formula  space group  theory  result
BaPbSn2O6  P4/mmm  r²SCAN  unit cell volume 138.7 Å³; number of atoms in the cell 10; volume per atom 13.87 Å³
Ba3Fe2MoO9  P63/mmc, no. 194  PBE+U  cell volume 413.4 Å³; number of formula units Z 2
LaAu2Zn2  I4/mmm, no. 139  r²SCAN  unit-cell volume (Z = 2) 208.6 Å³; volume per atom 20.86 Å³
In3AlP2As2  Cm, no. 8  PET-OMat-S (machine-learned potential)  unit cell volume 422.2 Å³; number of atoms in the cell 16; volume per atom 26.39 Å³
CaMo4Au2  Pmma, no. 51  r²SCAN  volume of the conventional unit cell 255.8 Å³; number of formula units Z 2
Ge3Si3N8  Pm  PET-OMat-S (machine-learned potential)  conventional cell volume 162.8 Å³; number of formula units Z 1
SrCaLa2Rh  P4/mmm, no. 123  MACE-MPA-0 (machine-learned potential)  unit cell volume (Z = 1) 190.1 Å³
NaCl-type VH  -  GGA-PBEsol  volume of the unit cell (Z = 4) 59.44 Å³
MgSnO3  R32, no. 155  GGA-PBEsol  cell volume V (hexagonal axes) 339.4 Å³; number of formula units Z 6; volume per atom 11.31 Å³
rock-salt GeTe  Fm-3m, no. 225  LDA  unit cell volume 199.7 Å³; number of formula units Z 4
AlB2-type VB2  -  N12  cell volume V 23.16 Å³; number of atoms in the cell 3; volume per atom 7.718 Å³
rock-salt BaSe  Fm-3m, no. 225  GGA-PBEsol  volume of the unit cell (8 atoms) 283.0 Å³
MnSbO3  C2/m, no. 12  PBE+U  unit cell volume (Z = 12) 766.8 Å³; volume per atom 12.78 Å³
Rb2Pd3S4  P6222, no. 180  HSEsol  unit cell volume (27 atoms) 655.0 Å³
K2Cu2GeBr6  C2/m, no. 12  r2SCAN+rVV10  conventional cell volume (22 atoms) 648.3 Å³
GaAlNP  R3m  SCAN+rVV10  conventional cell volume (hexagonal axes, Z = 3) 184.7 Å³; volume per atom 15.39 Å³
Cs4K2Rb2Se3S  Fmm2, no. 42  r²SCAN  volume of the conventional unit cell (48 atoms) 2146 Å³; volume per atom 44.71 Å³
NdPd2Ge2  I4/mmm, no. 139  PET-OMat-S (machine-learned potential)  conventional cell volume (10 atoms) 193.0 Å³
InGa2Al3As6  P31m, no. 157  r²SCAN  unit-cell volume 284.0 Å³; number of formula units Z 1
PbGa  I-4m2, no. 119  GGA-PBE  unit cell volume (Z = 2) 106.8 Å³; volume per atom 26.70 Å³
LaNi3  R-3m, no. 166  r²SCAN  unit cell volume (hexagonal axes) 541.1 Å³; number of atoms in the cell 36
ZnGeO3  C2/m, no. 12  GGA-PBE  volume of the conventional unit cell (20 atoms) 219.1 Å³
CrSO4  C2/c, no. 15  GGA-PBEsol  volume of the conventional unit cell 334.0 Å³; number of formula units Z 4
Pt3AuZn4  P4/mmm, no. 123  r²SCAN  unit-cell volume (8 atoms) 116.3 Å³